{"compound": "Ba2AgP2 (barium silver phosphide)", "space_group": "C2/m", "method": "r2SCAN+rVV10", "elastic constant (C11) [GPa]": 86.4, "elastic constant (C12) [GPa]": 27.4, "elastic constant (C13) [GPa]": 40.0, "elastic constant (C22) [GPa]": 104, "elastic constant (C23) [GPa]": 31.6, "elastic constant (C33) [GPa]": 84.2}
{"compound": "Zn2Cr5(PO4)6", "space_group": "P-1", "method": "r2SCAN+U", "elastic constant (C45) [GPa]": -5.7, "elastic constant (C46) [GPa]": -6.9, "elastic constant (C56) [GPa]": 8.9}
{"compound": "Ca4Al2(CO3)(OH)12·5H2O", "space_group": "P1", "method": "r2SCAN+rVV10", "elastic constant (C45) [GPa]": -2.4, "elastic constant (C46) [GPa]": 2.1, "elastic constant (C56) [GPa]": -7.2}
{"compound": "Hf4AlSnN2", "space_group": "P-6m2", "method": "DFT-r2SCAN", "elastic constant (C11) [GPa]": 293, "elastic constant (C12) [GPa]": 84.5, "elastic constant (C13) [GPa]": 113, "elastic constant (C33) [GPa]": 280, "elastic constant (C44) [GPa]": 117}
{"compound": "Na2Cu(NO3)4", "space_group": "P21/c", "method": "DFT-r2SCAN", "elastic constant (C11) [GPa]": 34.7, "elastic constant (C12) [GPa]": 16.2, "elastic constant (C13) [GPa]": 12.3, "elastic constant (C22) [GPa]": 42.9, "elastic constant (C23) [GPa]": 20.6, "elastic constant (C33) [GPa]": 46.5}
{"compound": "Hf2Zr4Ti intermetallic", "space_group": "C2/m", "method": "DFT-r2SCAN", "elastic constant (C11) [GPa]": 162, "elastic constant (C12) [GPa]": 48.6, "elastic constant (C13) [GPa]": 66.3, "elastic constant (C22) [GPa]": 145, "elastic constant (C23) [GPa]": 72.1, "elastic constant (C33) [GPa]": 141}
{"compound": "triclinic NaTiSi2O6", "method": "r2SCAN+U", "elastic constant (C11) [GPa]": 240, "elastic constant (C12) [GPa]": 65.4, "elastic constant (C13) [GPa]": 62.0, "elastic constant (C22) [GPa]": 212, "elastic constant (C23) [GPa]": 84.2, "elastic constant (C33) [GPa]": 202}
{"compound": "Yb2CuGe6 (ytterbium copper germanide)", "space_group": "C2/m", "method": "DFT-r2SCAN", "elastic constant (C44) [GPa]": 53.3, "elastic constant (C55) [GPa]": 58.7, "elastic constant (C66) [GPa]": 70.9, "elastic constant (C15) [GPa]": -0.1, "elastic constant (C25) [GPa]": -0.4, "elastic constant (C35) [GPa]": 2.1}